Computed values

r²SCAN run on BaCdGa3 (space group I-4m2) finished: unit cell volume (Z = 2) = 237.1 Å³
PET-MAD-S 1.6 (machine-learned potential) run on ScGa3O6 (space group Cm) finished: unit cell volume = 222.7 Å³, number of formula units Z = 2
GFN1-xTB (tight binding) run on Ga2Al2PAs3 (space group Pmm2) finished: unit cell volume = 179.9 Å³, number of formula units Z = 1
r²SCAN+rVV10 run on Al2B5N4As3 (space group Imm2) finished: unit cell volume (Z = 2) = 331.9 Å³
GFN1-xTB (tight binding) run on Al5P2As2Sb (space group R3m) finished: unit cell volume (hexagonal axes, 30 atoms) = 662.8 Å³, volume per atom = 22.09 Å³
r²SCAN run on HfMn2Ga4 (space group I4/mmm) finished: unit cell volume = 214.5 Å³, number of formula units Z = 2
r²SCAN run on Sr3(AsO4)2 (space group R-3m) finished: unit cell volume (hexagonal axes, 39 atoms) = 542.5 Å³
r²SCAN run on MoBeB (space group Pnma) finished: unit cell volume (12 atoms) = 113.0 Å³